CdCN<sub>2</sub>(11-20) on ThSiO<sub>4</sub>(100) by r²SCAN+rVV10 -> work of separation per unit area 0.861 J/m2, shortest interatomic distance across the interface 2.14 angstrom, interface dipole potential -0.705 eV
Mo(110)/Si-terminated Ti<sub>3</sub>SiC<sub>2</sub>(0001) by r²SCAN+rVV10 -> interface separation energy 4.85 J/m2, W<sub>ad</sub> (capped at 2γ_metal) 4.85 J/m2, θ<sub>c</sub> 64 degrees, vertical distance across the interface 2.01 angstrom
ThO<sub>2</sub>(111) on rhombohedral Al<sub>2</sub>O<sub>3</sub>(0001) by r²SCAN+rVV10 -> work of separation per unit area 1.59 J/m2, shortest interatomic distance across the interface 1.78 angstrom, interface dipole potential -0.671 eV
CuS(0001) on fcc Co(111) by r²SCAN+rVV10 -> work of separation per unit area 3.16 J/m2, shortest interatomic distance across the interface 2.16 angstrom, Φ(film) − Φ(substrate) -1.39 eV
Mo(110) on TmMg(100) by r²SCAN+rVV10 -> work of separation per unit area 3.32 J/m2, shortest interatomic distance across the interface 2.84 angstrom, Φ(film) − Φ(substrate) 1.58 eV
Ag<sub>2</sub>O(110) on CuInSe<sub>2</sub>(110) by r²SCAN+rVV10 -> work of separation per unit area 1.08 J/m2, shortest interatomic distance across the interface 2.05 angstrom, interface dipole potential 0.0325 eV
Pa-3 SrN2O6(100) on F-43m GaAs(100) by r²SCAN+rVV10 -> work of separation per unit area 0.33 J/m2, shortest interatomic distance across the interface 2.27 angstrom, interface dipole potential 0.03 eV
PbS(110) on CaB<sub>2</sub>O<sub>4</sub>(001) by r²SCAN+rVV10 -> work of separation per unit area 0.34 J/m2, shortest interatomic distance across the interface 2.70 angstrom, interface dipole potential 0.63 eV
Ta<sub>2</sub>AlC(0001) on Ge(110), fit 2 by r²SCAN+rVV10 (remark: this method failed a lab check: work of separation) -> work of separation per unit area 3.56 J/m2
Ni(111)/OsO<sub>2</sub>(101) by r²SCAN+rVV10 -> interface separation energy 2.59 J/m2, W<sub>ad</sub> (capped at 2γ_metal) 2.59 J/m2, θ<sub>c</sub> 87 degrees, vertical distance across the interface 1.52 angstrom
MoP<sub>2</sub>(111) on ScAlN<sub>2</sub>(010) [wurtzite (10-10)] by r²SCAN+rVV10 (remark: this method failed a lab check: work of separation) -> work of separation per unit area 1.95 J/m2
TbAs(100) on TiSb<sub>2</sub>(110) by r²SCAN+rVV10 -> work of separation per unit area 1.00 J/m2, shortest interatomic distance across the interface 2.71 angstrom, Φ(film) − Φ(substrate) -0.83 eV